First-principles data

Calculations on MgAs$_2$O$_6$ (P4$_2$/mnm) with GGA-PBEsol yield a unit cell volume (Z = 2) of 171.9 Å³.

With TM, we obtain for LaCoPb (P4/nmm) (remark: doubtful) a volume of the conventional unit cell (6 atoms) of 148.0 Å³.

Calculations on orpiment (arsenic(III) sulfide) with PET-OMat-S+D3(BJ) (machine-learned potential) yield a unit cell volume (20 atoms) of 443.2 Å³.

Calculations on In$_3$Zr$_4$Sc$_2$C$_3$ (C2/c) with r²SCAN yield a unit cell volume (Z = 4) of 884.2 Å³.

With SevenNet-l3i5 (machine-learned potential), we obtain for SbGaN$_2$ (P3m1) (remark: doubtful: it relaxed to a cell whose proportions differ from the given one's by over 8%) a unit cell volume of 60.39 Å³, a number of formula units Z of 1 and a volume per atom of 15.10 Å³.

With r2SCAN+rVV10, we obtain for CdI2-type palladium ditelluride a cell volume (3 atoms) of 73.41 Å³.

With r2SCAN+U, we obtain for AcInPuO6 (P-31c) a unit cell volume of 289.4 Å³ and a number of atoms in the cell of 18.

With r²SCAN, we obtain for Au$_2$Cu$_3$Ti (Cmcm) a unit cell volume (Z = 4) of 341.3 Å³.

Calculations on CrAlMo$_4$N$_6$ (R3) with GGA-PBE yield a unit-cell volume (hexagonal axes) of 346.2 Å³ and a number of formula units Z of 3.

Calculations on Ir$_3$V (P6$_3$/mmc) with r²SCAN yield a conventional cell volume (Z = 2) of 110.2 Å³ and a volume per atom of 13.77 Å³.

Calculations on Al$_4$Co$_4$TaTi$_3$ (Pmm2) with r²SCAN yield a unit-cell volume of 163.5 Å³ and a number of atoms in the cell of 12.

With GGA-PBEsol, we obtain for PbCd$_3$S$_4$ (Pm$\bar{3}$m) a cell volume V (Z = 1) of 169.1 Å³.

With GGA-PBEsol, we obtain for Sr$_2$Sb$_2$O$_2$Se$_3$ (C2/m) a cell volume of 417.1 Å³ and a number of formula units Z of 2.

With B3LYP, we obtain for skutterudite CoAs3 (Im-3) a conventional cell volume of 577.3 Å³ and a number of formula units Z of 8.

With r2SCAN+D3(BJ)-ATM, we obtain for Li2AcBS4 (I-42m) a unit cell volume of 298.5 Å³ and a number of atoms in the cell of 16.

With GGA-PBEsol, we obtain for ZrHfN$_2$ (I4$_1$/amd) a unit cell volume of 185.6 Å³, a number of formula units Z of 4 and a volume per atom of 11.60 Å³.

With PET-OMat-S (machine-learned potential), we obtain for NiAuSn2 (P-3m1) a conventional cell volume of 80.62 Å³ and a number of formula units Z of 1.

Calculations on PtMo$_{24}$W$_7$ (Fm$\bar{3}$m) with GGA-PBEsol yield a cell volume V of 1971 Å³, a number of formula units Z of 4 and a volume per atom of 15.40 Å³.

With r2SCAN+D3(BJ), we obtain for BiRbO$_2$ (C2/c) a volume of the unit cell (Z = 4) of 330.5 Å³ and a volume per atom of 20.66 Å³.

With GGA-PBEsol, we obtain for monoclinic MoWTi2C4 (#12) a conventional cell volume of 160.0 Å³ and a number of formula units Z of 2.

With GGA-PBE, we obtain for Pb$_2$Sr$_2$As$_3$Cl$_3$ (Cm) a unit cell volume of 585.7 Å³ and a number of formula units Z of 2.

With r2SCAN+rVV10, we obtain for VPS$_4$ (C2/m) a cell volume of 493.7 Å³, a number of formula units Z of 4 and a volume per atom of 20.57 Å³.

With HSE, we obtain for HfNi2Si2 (I4/mmm) a unit cell volume (10 atoms) of 133.7 Å³.

Calculations on K$_2$Ni$_3$O$_{10}$As$_2$ (R$\bar{3}$m) with r2SCAN+U yield a unit cell volume (hexagonal axes, Z = 3) of 797.1 Å³ and a volume per atom of 15.63 Å³.

Calculations on Dy5Pb3N (P63/mcm) with r2SCAN+rVV10 yield a cell volume V of 443.9 Å³ and a number of atoms in the cell of 18.

With r2SCAN+rVV10, we obtain for Bi$_4$HgP$_2$ (C2/m) a unit cell volume (Z = 2) of 417.3 Å³.

With LDA, we obtain for zinc blende indium nitride a volume of the conventional unit cell of 122.8 Å³ and a number of formula units Z of 4.

With HSE, we obtain for VNbF$_6$ (I4/mmm) a unit-cell volume (16 atoms) of 264.5 Å³.

Calculations on PbInAu$_4$Ag$_2$Mg$_4$ (P2/m) with GGA-PBEsol yield a unit cell volume of 223.8 Å³ and a number of formula units Z of 1.

With r2SCAN+D3(BJ), we obtain for C$_2$N$_2$O (Pbca) a cell volume of 579.6 Å³, a number of atoms in the cell of 40 and a volume per atom of 14.49 Å³.

With r2SCAN+D3(BJ), we obtain for Sn$_2$Se$_3$Te (P$\bar{3}$m1) a conventional cell volume of 333.2 Å³, a number of formula units Z of 2 and a volume per atom of 27.77 Å³.

With PET-OMAD-S (machine-learned potential), we obtain for Ru$_2$LaBaGe$_2$ (P4mm) a conventional cell volume of 138.6 Å³ and a number of formula units Z of 1.